DFT results

1. CaZnSi2O6 clinopyroxene, Al_Si defect: r²SCAN with HSE06 band edges free-to-bound emission linewidth at room temperature (electron capture in charge state 0) 0.72 eV
2. CsRb3O2 (Pn-3m): HSE06 computed E_gap 2.7 eV
3. Mg3(BO3)F3 (P63/m), O vacancy: HSE06 (remark: further charges may be stable) (+1/+2) defect level above the top of the valence band 3.46 eV, (+1/+2) defect level below the bottom of the conduction band 4.13 eV, (0/+1) defect level above the top of the valence band 3.87 eV, (0/+1) defect level below the bottom of the conduction band 3.72 eV, (-1/0) defect level above the top of the valence band 6.93 eV, (-1/0) defect level below the bottom of the conduction band 0.66 eV
4. Ba3CdO4 (Cmmm), at the lattice parameters of Ba3SrO4: TPSS electron band mass 0.31 m_0
5. LiBrF4 (I-4): PET-MAD-S 1.6 (machine-learned potential) (remark: doubtful: it relaxed to a cell whose proportions differ from the given one's by over 8%) heat of formation -1.7 eV/atom
6. AgInHfS3 (Cmcm), (010) surface, 15.0 Å film: rMS-RPBEl computed E_gap 0.5 eV
7. Ti5TaC5 (Cm), slab: large: r²SCAN hydrogen adsorption energy calculated with the r²SCAN functional -1.14 eV, chlorine adsorption energy calculated with the r²SCAN functional -2.53 eV, difference in adsorption energies (H minus Cl) at the r²SCAN level 1.39 eV
8. C6H16Cl4N2O4Pd (P-1): r²SCAN+rVV10 E(VB) − E(VB−1) 0.00 eV
9. Cu4OF6 (P1): r²SCAN net magnetization 0.1 μB/atom
10. K2VBr6 (C2/m): HSE06 computed E_gap 1.6 eV
11. ordered Cd0.5Zn0.5Se (R3m), Se_Cd defect: r²SCAN+rVV10 with HSE06 band edges (remark: further charges may be stable) 0–0 transition energy for electron capture starting from charge state +1 1.23 eV, lattice relaxation energy for electron capture by the +1 charge state 0.58 eV, mean phonon energy E_ph for capture of an electron by the +1 charge state 19 meV, classical barrier for nonradiative electron capture in the +1 charge state 0.18 eV, PL band maximum ħω_max for radiative capture of a CBM electron in charge state +1 0.65 eV, free-to-bound emission linewidth at room temperature (electron capture in charge state +1) 0.42 eV
12. Sr2GaSi (Amm2): r²SCAN unscreened Drude plasma frequency ħω_p 2.18 eV, minimum unscreened ħω_p over polarizations 0.98 eV, energy of the lowest plasmon mode 11.67 eV, interband absorption onset energy 0.39 eV, percentage of solar radiation absorbed by an opaque slab 58 %, T_vis of a 10 nm film 32 %